Simulation summary

Calculations on NaCl-type ZrS with rev-vdW-DF2 yield a cell volume of 141.4 Å³, a number of formula units Z of 4 and a volume per atom of 17.67 Å³.
Calculations on Na$_5$InS$_4$ (P2$_1$/m) with DFT (PBEsol) yield a cell volume (20 atoms) of 457.9 Å³.
With DFT (r2SCAN), we obtain for La$_3$AlGe (Pmc2$_1$) a cell volume of 301.4 Å³ and a number of formula units Z of 2.
With DFT (PBE), we obtain for TaWSi$_2$ (R$\bar{3}$m) a cell volume (hexagonal axes) of 197.5 Å³, a number of atoms in the cell of 12 and a volume per atom of 16.46 Å³.
With SevenNet-0 (machine-learned potential), we obtain for NaTi$_2$Cl$_6$ (P$\bar{3}$1m) a cell volume of 218.5 Å³ and a number of atoms in the cell of 9.
Calculations on MoNiP (P$\bar{6}$2m) with DFT (r2SCAN) yield a cell volume of 109.1 Å³ and a number of formula units Z of 3.
With DFT (PBEsol), we obtain for SrNiSi (P4/nmm) a cell volume (Z = 2) of 134.7 Å³.
Calculations on ZrTa2Tc3 (P4/mmm) with DFT (r2SCAN) yield a cell volume (Z = 1) of 98.70 Å³ and a volume per atom of 16.45 Å³.
With DFT (r2SCAN), we obtain for YTiN$_2$ (R$\bar{3}$m) a cell volume (hexagonal axes, Z = 3) of 140.6 Å³.
With r2SCAN+rVV10, we obtain for TlIn$_2$Ga$_2$O$_6$(AsO$_4$) (P$\bar{1}$) a cell volume (Z = 2) of 408.6 Å³.
With r2SCANh, we obtain for cubic Y$_2$O$_3$ a cell volume (Z = 16) of 1189 Å³ and a volume per atom of 14.86 Å³.
Calculations on delta-AuSn (P6$_3$/mmc) with MACE-MPA-0 (machine-learned potential) yield a cell volume (4 atoms) of 95.39 Å³ and a volume per atom of 23.85 Å³.